First-principles data

Calculations on holes in KH4C2PO6 in P21 with HSE06+SOC (remark: The holes are so heavy that they may hop rather than move in bands, which the calculation assumes) yield an absolute Seebeck coefficient S(T = 900 K) at doping level N = 1e+18 cm⁻³ of 824 μV/K, an absolute Seebeck coefficient S(T = 900 K) at doping level N = 1e+19 cm⁻³ of 626 μV/K, an absolute Seebeck coefficient S(T = 900 K) at doping level N = 1e+20 cm⁻³ of 427 μV/K and an absolute Seebeck coefficient S(T = 900 K) at doping level N = 1e+21 cm⁻³ of 226 μV/K.
Calculations on holes in ordered W0.25Mo0.75Te0.5Se1.5 in P3m1 with HSE06+SOC yield an absolute Seebeck coefficient S(T = 900 K) at doping level N = 1e+19 cm⁻³ of 427 μV/K, an absolute Seebeck coefficient S(T = 900 K) at doping level N = 1e+20 cm⁻³ of 269 μV/K and an absolute Seebeck coefficient S(T = 900 K) at doping level N = 1e+21 cm⁻³ of 89 μV/K.
Calculations on holes in alpha-beryllium dichloride in Ibam with r2SCAN+SOC yield an absolute Seebeck coefficient S(T = 900 K) at doping level N = 1e+18 cm⁻³ of 816 μV/K, an absolute Seebeck coefficient S(T = 900 K) at doping level N = 1e+19 cm⁻³ of 618 μV/K, an absolute Seebeck coefficient S(T = 900 K) at doping level N = 1e+20 cm⁻³ of 419 μV/K and an absolute Seebeck coefficient S(T = 900 K) at doping level N = 1e+21 cm⁻³ of 223 μV/K.
Calculations on holes in CuS2ScSeSr in Cmcm with HSE06+SOC yield an absolute Seebeck coefficient S(T = 900 K) at doping level N = 1e+18 cm⁻³ of 670 μV/K, an absolute Seebeck coefficient S(T = 900 K) at doping level N = 1e+19 cm⁻³ of 472 μV/K, an absolute Seebeck coefficient S(T = 900 K) at doping level N = 1e+20 cm⁻³ of 282 μV/K and an absolute Seebeck coefficient S(T = 900 K) at doping level N = 1e+21 cm⁻³ of 116 μV/K.